DFT (r2SCAN) gives BeNiYSi2 (I-4m2) a magnetization M of 0.0 Bohr magnetons per atom. r2SCAN+rVV10 gives NH4BF4 (F-43m) a magnetization M of 0.0 Bohr magnetons per atom. DFT (r2SCAN) gives NaMgH3 (Pnma) a magnetization M of 0.0 Bohr magnetons per atom. DFT (r2SCAN) predicts that Ba3Ti2O6 (I4/mmm) has a magnetization M of 0.0 Bohr magnetons per atom. DFT (r2SCAN) predicts that Al2LuGeSi (P3m1) has a magnetization M of 0.0 Bohr magnetons per atom. DFT (r2SCAN) gives barium sulfide (P63/mmc) a magnetization M of 0.0 Bohr magnetons per atom. DFT (PBE) predicts that BiTl2K (Fm-3m) has a magnetization M of 0.0 Bohr magnetons per atom. r2SCAN+rVV10 predicts that Ba3InB9O18 (P63/m) has a magnetization M of 0.0 Bohr magnetons per atom. r2SCAN+rVV10 gives ordered Cs0.5Rb0.5Cl (Fm-3m) a magnetization M of 0.0 Bohr magnetons per atom. r2SCANh gives pyrite-type tin dioxide (Pa-3) a magnetization M of 0.0 Bohr magnetons per atom. r2SCAN+rVV10 predicts that NaBiP2S6 (Pc) has a magnetization M of 0.0 Bohr magnetons per atom. r2SCAN+rVV10 predicts that Bi2NbO5Cl (P4mm) has a magnetization M of 0.0 Bohr magnetons per atom. DFT (r2SCAN) predicts that SrZn2Ga2 (I4/mmm) has a magnetization M of 0.0 Bohr magnetons per atom. r2SCAN+U predicts that CrNaO3 (Pnma) has a magnetization M of 0.0 Bohr magnetons per atom. DFT (r2SCAN) predicts that Ti2Se2S (R-3m) has a magnetization M of 0.0 Bohr magnetons per atom. r2SCAN+rVV10 predicts that silicon diarsenide (Cm) has a magnetization M of 0.0 Bohr magnetons per atom. DFT (r2SCAN) predicts that Ga3CuCa (I4mm) has a magnetization M of 0.0 Bohr magnetons per atom. DFT (r2SCAN) predicts that Ta2Hf (P-3m1) has a magnetization M of 0.0 Bohr magnetons per atom. r2SCAN+rVV10 gives ReBrCl3 (Immm) a magnetization M of 0.0 Bohr magnetons per atom. DFT (r2SCAN) gives Ni3YB2 (P6/mmm) a magnetization M of 0.0 Bohr magnetons per atom. DFT (r2SCAN) gives Rb3CuTiSe4 (P2/c) a magnetization M of 0.0 Bohr magnetons per atom. r2SCAN+U gives Ti2LaLiO6 (Pmc21) a magnetization M of 0.0 Bohr magnetons per atom. DFT (PBE) predicts that Sn2Pt2Cs (I4/mmm) has a magnetization M of 0.0 Bohr magnetons per atom. DFT (r2SCAN) gives Han purple (P2/m) a magnetization M of 0.0 Bohr magnetons per atom. DFT (r2SCAN) predicts that cubic sodium antimonide has a magnetization M of 0.0 Bohr magnetons per atom. DFT (r2SCAN) predicts that HfSc2Se4 (Cmmm) has a magnetization M of 0.0 Bohr magnetons per atom. DFT (r2SCAN) gives Sn(TeO3)2 (P-3) a magnetization M of 0.0 Bohr magnetons per atom. r2SCAN+U predicts that Mn2NaF6 (C2) has a magnetization M of 0.0 Bohr magnetons per atom. r2SCAN+rVV10 predicts that MgNa2S2 (P-3m1) has a magnetization M of 0.0 Bohr magnetons per atom. DFT (r2SCAN) gives Th4AsP2 (I-42d) a magnetization M of 0.0 Bohr magnetons per atom. r2SCAN+rVV10 predicts that calcium bromide chloride (Pmn21) has a magnetization M of 0.0 Bohr magnetons per atom. DFT (r2SCAN) gives Cd3IBr5 (Pmn21) a magnetization M of 0.0 Bohr magnetons per atom.